DFT results

Task: estimate the hybrid DFT (HSE06) result for As incorporated on the Ge sublattice ($\mathrm{As_{Ge}}$) in Sr$_{2}$GeO$_{4}$ [Pna2$_{1}$] (4a (0.02, 0.27, 0.65)).
Answer: (+/-) thermodynamic transition level above the valence band edge 4.05 eV and (+/-) thermodynamic transition level below the conduction band edge 1.42 eV

Q: What does PBEsol+SOC give for CmO$_{2}$ [Fm$\bar{3}$m]?
A: The net magnetization is 1.86 μB/atom.

Q: What does hybrid DFT (HSE06) give for bismuth protactinium molybdenum oxide (Bi$_{2}$PaMoO$_{8}$) [Cmmm]?
A: The maximum absolute local magnetic moment on Mo (atomic-sphere integration) is 0.47 μB.

Task: estimate the DFT (r2SCAN) result for potassium beryllium fluoride (K$_{2}$BeF$_{4}$) [Pnma].
Answer: electron Fröhlich parameter α$_{e}$ 5.62, Fröhlich α (holes) 20.7 and mean longitudinal optical phonon energy 37 meV

Task: estimate the DFT (r2SCAN) result for gadolinium scandium oxide (Gd$_{5}$Sc$_{3}$O$_{12}$) [R$\bar{3}$] (remark: the magnetic order is undecided).
Answer: net magnetization 0.00 μB/atom

Q: What does r²SCAN+rVV10 give for AgInS$_{2}$(101) grown on BaSiO$_{3}$(001)?
A: The interface separation energy is 0.703 J/m², the shortest interfacial contact distance is 2.16 Å and the potential step due to the interface dipole is 2.46 eV.

Task: estimate the DFT (r2SCAN) result for barium platinum tin arsenide (Ba$_{2}$Pt$_{4}$Sn$_{3}$As) [P$\bar{4}$m2].
Answer: intensity reflection coefficient at 450 nm 38 %, intensity reflection coefficient at 550 nm 56 %, intensity reflection coefficient at 633 nm 63 % and intensity reflection coefficient at 650 nm 64 %

Task: estimate the DFT (r2SCAN) result for Ba3Sc2O5Te [P4/mmm].
Answer: n-type DOS effective mass 0.96 m_0, effective density of states for electrons at T = 300 K 2.4e+19 cm^-3, energy distance from the lowest conduction band to the next 0.58 eV, hole effective mass 0.79 m_0, density of states effective mass of holes 5.1 m_0 and hole effective density of states (Nv) at 300 K 2.9e+20 cm^-3

Q: What does DFT (r2SCAN) give for CsBrCl$_{2}$ [R$\bar{3}$m]?
A: The softest optical mode frequency at q = 0 (negative if unstable) is 58.27 cm⁻¹, the ⟨ε$_{∞}$⟩ is 3.159, the orientationally averaged refractive index in the long-wavelength limit is 1.778 and the extraordinary minus ordinary refractive index is 0.549.

Task: estimate the DFT (r2SCAN) result for CdZn4S4Se [I-4m2].
Answer: formation enthalpy -0.92 eV per atom

Task: estimate the r²SCAN shifted to the HSE06 gap result for cesium mercury palladium fluoride (Cs$_{3}$Hg$_{2}$PdF$_{9}$) [P$\bar{3}$m1].
Answer: refractive index n (λ → ∞) 1.74, high-frequency dielectric constant 3.02, refractive index at a wavelength of 589 nm 1.80, zero-frequency electronic birefringence Δn(0) 0.030, refractive-index anisotropy at 589 nm 0.056 and energy at which direct absorption first reaches 1 per micrometre 3.05 eV

Task: estimate the DFT (r2SCAN) result for hafnium zirconium nickel germanide (HfZrNi$_{2}$Ge$_{4}$) [P4mm].
Answer: Fermi-level density of states g(E$_{F}$) in the presence of SOC 0.55 per eV per atom